DFT results

crystal, symmetry, functional, remark, ΔE_mix vs. P6222 SiO2 and P6222 SnO2 [meV per atom]
SnSi2O6, C222, DFT-LDA, doubtful: it includes the strain energy of another functional's geometry, 0.411